Simulation summary

Q: What does r2SCAN give for CaHf₄N₆ (#12)?
A: The crystallographic density Dx is 9.23 g cm⁻³, the E_compound − E_competing phases is 33 meV/atom and the cohesive energy is 6.95 eV atom⁻¹.

Task: estimate the r²SCAN+rVV10 result for Gd2SnO5 (Cm).
Answer: crystallographic density Dx 7.85 g cm⁻³, E_compound − E_competing phases 89 meV/atom and cohesive energy 6.36 eV atom⁻¹

Task: estimate the r²SCAN+rVV10 result for Al₂₀.₅P₈.₅Si₆.₄O₆₄.₇ glass (remark: a learned potential made the glass).
Answer: dens. 2.643 g cm⁻³, modulus of elasticity 88.245 GPa, average coordination number of the cations 4.184, mean bond length 1.693 Å and per-atom formation energy -2.944 eV atom⁻¹

Q: What does r²SCAN+rVV10 give for CoSb2Te5 (P-3m1)?
A: The crystallographic density Dx is 6.90 g cm⁻³, the E_compound − E_competing phases is 136 meV/atom, the cohesive energy is 2.90 eV atom⁻¹ and the density of states at the Fermi level is 0.31 per eV per atom.

Task: estimate the r2SCAN result for Nd₂PdO₄ (#14) (without spin polarization).
Answer: crystallographic density Dx 7.53 g cm⁻³
Experimentally, Nd2PdO4 (I4/mmm) has a density of 7.654 g/cm³ (X-ray density, X-ray powder diffraction).

Q: What does r2SCAN give for BeP₂ (beryllium diphosphide) (#141)?
A: The crystallographic density Dx is 2.51 g cm⁻³, the E_compound − E_competing phases is 63 meV/atom and the cohesive energy is 3.86 eV atom⁻¹.
As measured, BeP2 (phase not stated) has a density of 2.49 g/cm³.

Q: What does r²SCAN+rVV10 give for amorphous Hf0.52Si0.48O0.86N0.76 (remark: a learned potential made the glass)?
A: The dens. is 6.672 g cm⁻³, the modulus of elasticity is 152.180 GPa, the average coordination number of the cations is 4.965, the mean bond length is 1.963 Å and the per-atom formation energy is -2.373 eV atom⁻¹.

Q: What does r2SCAN give for TiV₃ (#129)?
A: The crystallographic density Dx is 5.66 g cm⁻³, the E_compound − E_competing phases is 25 meV/atom, the cohesive energy is 4.66 eV atom⁻¹ and the density of states at the Fermi level is 1.22 per eV per atom.

Q: What does r²SCAN+rVV10 give for HfGeAs₂ (#63) (without spin polarization)?
A: The crystallographic density Dx is 8.44 g cm⁻³, the cohesive energy is 4.83 eV atom⁻¹ and the density of states at the Fermi level is 0.243 per eV per atom.

Q: What does r²SCAN+rVV10 give for Ca3ZrO5 (I4/mcm)?
A: The crystallographic density Dx is 3.88 g cm⁻³, the E_compound − E_competing phases is 346 meV/atom and the cohesive energy is 6.13 eV atom⁻¹.

Q: What does r2SCAN give for Zn₂SnGe₂O₈ (#12)?
A: The crystallographic density Dx is 6.082 g cm⁻³, the ⟨dNN⟩ is 1.930 Å, the unit cell dimension a is 9.928 Å, the lattice parameter b is 5.726 Å, the c-axis lattice parameter is 5.160 Å and the interaxial angle β in the conventional cell is 103.3 degrees.

Q: What does r2SCAN give for Mn5Ir (Cmmm)?
A: The crystallographic density Dx is 9.20 g cm⁻³, the E_compound − E_competing phases is 12 meV/atom, the cohesive energy is 4.11 eV atom⁻¹ and the density of states at the Fermi level is 0.40 per eV per atom.

Q: What does r²SCAN+U give for BeMn2F6 (C2/c)?
A: The crystallographic density Dx is 3.77 g cm⁻³ and the E_compound − E_competing phases is 45 meV/atom.

Task: estimate the r²SCAN+rVV10 result for amorphous Ta71Hf17Zr12 oxide (remark: a learned potential made the glass).
Answer: dens. 7.662 g cm⁻³, modulus of elasticity 101.884 GPa, average coordination number of the cations 5.843, mean bond length 2.009 Å and per-atom formation energy -3.201 eV atom⁻¹

Q: What does r²SCAN+D4 give for HfTe₅ (hafnium pentatelluride) (#63)?
A: The crystallographic density Dx is 6.62 g cm⁻³, the E_compound − E_competing phases is -13 meV/atom and the density of states at the Fermi level is 0.03 per eV per atom.
When it is measured, the density is 6.806 g/cm³ (298 K, pycnometry).

Task: estimate the r²SCAN+rVV10 result for CsCdAlTe3 (C2221).
Answer: crystallographic density Dx 4.80 g cm⁻³, E_compound − E_competing phases 66 meV/atom and cohesive energy 3.00 eV atom⁻¹

Task: estimate the a learned potential result for amorphous Sb23Si6Se63.9S7.1 (remark: the network and its density may be an artifact of the potential).
Answer: dens. 4.562 g cm⁻³ and atomic number density ρ0 33.329 atoms/nm³

Task: estimate the r²SCAN+rVV10 result for InZrSbO6 (P2).
Answer: crystallographic density Dx 6.33 g cm⁻³, E_compound − E_competing phases 44 meV/atom and cohesive energy 5.59 eV atom⁻¹

Task: estimate the r2SCAN result for Y₄NiRh (#15) (remark: elastically unstable).
Answer: crystallographic density Dx 5.74 g cm⁻³

Task: estimate the r2SCAN result for K2SnHfSe4 (Cmmm) (P2/m order with 62% unlike pairs).
Answer: crystallographic density Dx 4.985 g cm⁻³ and ⟨dNN⟩ 2.808 Å

Q: What does r²SCAN+rVV10 give for Si₂₀Ti₉.₉Nb₃O₆₇.₂ glass (remark: a learned potential made the glass)?
A: The mass density ρm is 2.72 g cm⁻³.

Q: What does r2SCAN give for Mo₃C₂ (#70)?
A: The crystallographic density Dx is 8.96 g cm⁻³, the E_compound − E_competing phases is 102 meV/atom, the cohesive energy is 6.46 eV atom⁻¹ and the density of states at the Fermi level is 0.50 per eV per atom.

Q: What does rev-vdW-DF2 give for TbSeI (#59)?
A: The crystallographic density Dx is 5.76 g cm⁻³ and the E_compound − E_competing phases is 12 meV/atom.

Task: estimate the r2SCAN result for amorphous Zr69Si31 (remark: a learned potential made the glass).
Answer: dens. 5.889 g cm⁻³, mean coordination number (MCN) 12.023, mean bond length 3.071 Å and per-atom formation energy -0.514 eV atom⁻¹

Task: estimate the r2SCAN result for CsIr₂O₆ (#227).
Answer: crystallographic density Dx 7.85 g cm⁻³, E_compound − E_competing phases -52 meV/atom, cohesive energy 4.59 eV atom⁻¹ and density of states at the Fermi level 0.42 per eV per atom

Task: estimate the r2SCAN result for K₃TlP₂ (#72).
Answer: crystallographic density Dx 3.29 g cm⁻³, E_compound − E_competing phases 81 meV/atom and cohesive energy 2.28 eV atom⁻¹

Q: What does r2SCAN give for Sr₂YNbO₆ (strontium yttrium niobate) (#14)?
A: The crystallographic density Dx is 5.34 g cm⁻³, the E_compound − E_competing phases is -34 meV/atom and the cohesive energy is 6.51 eV atom⁻¹.

Q: What does r²SCAN+rVV10 give for Ge₂S₂SeTe (#156)?
A: The crystallographic density Dx is 5.136 g cm⁻³, the ⟨dNN⟩ is 2.547 Å, the unit cell dimension a is 3.498 Å, the c-axis lattice parameter is 12.69 Å and the mean bond length between the Ge site and its 6 nearest neighbours is 2.588 Å.

Task: estimate the r2SCAN result for AgCuZnSiTe₄ (#82).
Answer: crystallographic density Dx 5.71 g cm⁻³, E_compound − E_competing phases 25 meV/atom and cohesive energy 2.96 eV atom⁻¹

Q: What does r²SCAN+rVV10 give for amorphous Hf74Mg19Al7 oxynitride with 48% N (remark: a learned potential made the glass)?
A: The mass density ρm is 8.62 g cm⁻³.

Q: What does r2SCAN give for Mg₂SiO₄ (magnesium orthosilicate) (#70)?
A: The crystallographic density Dx is 2.43 g cm⁻³, the E_compound − E_competing phases is 91 meV/atom and the cohesive energy is 5.77 eV atom⁻¹.
In experiments on Mg2SiO4 (Pnma), the density is 3.2 g/cm³ (theoretical density).

Q: What does r²SCAN+rVV10 give for N₂S₃O (#9)?
A: The crystallographic density Dx is 2.14 g cm⁻³, the E_compound − E_competing phases is 386 meV/atom and the cohesive energy is 3.51 eV atom⁻¹.